Calculated properties

| formula | symmetry | theory | T_lum (film thickness 10 nm) [%] | hyperbolic bandwidth [eV] | mean imaginary part of the interband dielectric function from 800 to 2500 nm |
|---|---|---|---|---|---|
| NiAs-type chromium monoselenide | - | r2SCAN | 71 | 0.00 | 18 |
| YCuAu | P-6m2 | r2SCAN | 48 | 0.00 | 41 |
| BaCa₁₀Mg₂ intermetallic | Fmmm | r2SCAN | 64 | 0.00 | 24 |
| Li₆HgSn intermetallic | R-3m | r2SCAN | 56 | 0.00 | 24 |
| Sc3NbN4 | Cmmm | r2SCAN | 76 | 0.00 | 4.4 |
| Ca2Cu2Ga | Immm | r2SCAN | 39 | 0.00 | 40 |
| PtAuAl2 | P4mm | r2SCAN | 25 | 0.00 | 12 |
| LiSn₂SeS₃ | R-3m | r2SCAN | 77 | 0.00 | 1.3 |
| manganese zirconium niobium oxide (Mn₂ZrNbO₈) | Cmmm | r2SCAN+U | 73 | 1.18 | 0.06 |
| barium bismuth indium oxide (Ba₃Bi₂InO₉) | P-3m1 | r2SCAN | 85 | 0.59 | 0.60 |
| La4PtSe2S | P2/m | r2SCAN+rVV10 | 73 | 0.00 | 18 |
| lanthanum niobium nitride (La₂Nb₂N₅) | C2/m | r2SCAN | 62 | 0.28 | 3.9 |
| calcium aluminum germanide (CaAlGe) | P-6m2 | r2SCAN | 42 | 0.12 | 8.4 |
| thulium copper germanide (TmCu₂Ge₂) | I4/mmm | r2SCAN | 31 | 0.00 | 28 |
| Ba₅Zn₄In intermetallic | P4/mmm | r2SCAN | 34 | 0.00 | 26 |
| magnesium hafnium nitride (MgHf₂N₃) | Pnma | r2SCAN | 83 | 0.00 | 7.5 |
| Sr2NiAu | Amm2 | r2SCAN | 33 | 0.00 | 20 |
| Ru₃GaAl₂ intermetallic | Cmmm | r2SCAN | 62 | 0.00 | 8.5 |